At the DFT (r2SCAN) level, Y5Ge3 [I4/mcm] shows an Y–Ge nearest-neighbor distance of 2.90 Å.

At the DFT (r2SCAN) level, CaInSn [P21/c] shows a free-carrier plasma energy without interband screening of 1.77 eV, a lowest principal unscreened plasma frequency of 1.14 eV, a lowest plasmon frequency of 11.99 eV, a solar absorptance αs (opaque) of 42 %, a visible light transmittance of a 10 nm film of 13 % and a width of the hyperbolic frequency range of 0.00 eV.

At the DFT (r2SCAN) level, Ta2Nb5Mo4 [C2/m] shows an elastic modulus c44 of 32.9 GPa, an elastic modulus c55 of 54.7 GPa, an elastic modulus c66 of 48.9 GPa, an elastic modulus c15 of -8.8 GPa, an elastic modulus c25 of -1.0 GPa and an elastic modulus c35 of 26.2 GPa.

According to DFT (r2SCAN), Pd6CuBi [P4/mmm] has an unscreened plasma frequency of 3.38 eV, a √⟨v_F²⟩ of 3.06 ×10⁵ m/s, a ρλ of 15.9 ×10⁻¹⁶ Ω m², a minimum plasma energy ħω_p of 3.04 eV, a max. plasma freq. of 3.98 eV and a ρλ product along the best axis of 10.8 ×10⁻¹⁶ Ω m².

At the DFT (r2SCAN) level, LaAgSn2 [Cmcm] shows an optical dielectric constant (real part, 633 nm) of -2.0 and a dielectric loss factor ε″ at 633 nm wavelength of 20.

According to HSE06+SOC, electrons in half-Heusler ScAuSn [F-43m] has a max. power factor/τ (T = 300 K) of 14 ×10¹⁰ W/(m K² s), a max. power factor/τ (T = 600 K) of 36 ×10¹⁰ W/(m K² s) and a max. power factor/τ (T = 900 K) of 61 ×10¹⁰ W/(m K² s).

According to r2SCAN+SOC, ZnVP2O7 [P-1] has a MAE density of 0.034 MJ/m³ and a magnetocrystalline anisotropy energy of 0.026 meV per magnetic atom.

According to r2SCAN+SOC, MgCuAs [P4/nmm] (remark: The undoped crystal's own electrons and holes change the coefficient by 10 μV/K or more up to 10¹⁹ per cm³ at 300 K, up to 10²⁰ at 600 K and up to 10²⁰ at 900 K, and the second set's often at heavier doping and lower temperature too. Those values hang on the gap, and on giving electrons and holes the same relaxation time. r2SCAN usually makes a gap too narrow. HSE06 gives these bands a gap of 0.16 eV) has an undoped conductivity σ divided by scattering time τ at 300 K of 0.48 ×10¹⁸ per Ω m s, an undoped conductivity σ divided by scattering time τ at 600 K of 3.2 ×10¹⁸ per Ω m s and an undoped conductivity σ divided by scattering time τ at 900 K of 7.7 ×10¹⁸ per Ω m s.